Calculated properties

With r2SCAN+rVV10, we obtain for GaAlP2S8 [P222] a total magnetic moment of 0.00 μB per formula unit.
With r2SCAN, we obtain for ScNi2Ge3 [I4/mmm] a magnetic moment of 0.00 μB per formula unit.
With HSE06+D3, we obtain for yellow-phase RbSnI3 a total magnetic moment per formula unit of 0.00 μB.
Calculations on CaC2-type KO2 with PBEsol yield a net magnetic moment of 1.00 μB per formula unit.
With r2SCAN+rVV10, we obtain for CrSiN2 [I-42d] a magnetic moment of 0.00 μB per formula unit.
With r2SCAN+U, we obtain for Ba4CoRe2O12 [R-3m] a magnetic moment per formula unit of 3.00 μB.
With PBEsol, we obtain for BaVO2H [P4/mmm] (remark: other calculations of this phase find no net moment) a magnetic moment of 1.86 μB/formula unit.
With WC, we obtain for LiFe6Ga4 [R-3m] (remark: another spin order may be lower) a net magnetic moment of 11.59 μB/formula unit.
With r2SCAN, we obtain for Cu3ScO6 [C2/m] a magnetic moment per formula unit of 0.00 μB.
Calculations on IrCo4Ni3 [P3m1] with PBEsol (remark: another spin order may be lower) yield a net magnetic moment of 8.55 μB/formula unit.
Calculations on MnMoO4 [Cmcm] with r2SCAN yield a magnetic moment of 0.00 μB/formula unit.
With PBEsol, we obtain for FeCoPdRh [Pmmm] (remark: another spin order may be lower) a net magnetic moment of 5.77 μB per formula unit.